Computed values

With DFT-r2SCAN, we obtain for KNb<sub>2</sub>Ni<sub>8</sub>Bi<sub>2</sub> (space group I4/mmm) a mean surface energy of the equilibrium morphology of 0.52 J m-2, a largest {hkl} Wulff area fraction of 71 %, an equilibrium crystal shape (ECS) flatness of 4.55, an elongation of the equilibrium crystal habit of 1, a sphericity (Wulff construction) of 0.64 and a formation energy at a particle size of 5 nm of -0.105 eV per atom. With DFT-r2SCAN, we obtain for gadolinium pyrosilicate (Gd<sub>2</sub>Si<sub>2</sub>O<sub>7</sub>) (space group P4<sub>1</sub>2<sub>1</sub>2) a mean surface energy of the equilibrium morphology of 1.17 J m-2, a largest {hkl} Wulff area fraction of 76 %, an equilibrium crystal shape (ECS) flatness of 1.17, an elongation of the equilibrium crystal habit of 1, a sphericity (Wulff construction) of 0.90 and a formation energy at a particle size of 5 nm of -3.310 eV per atom.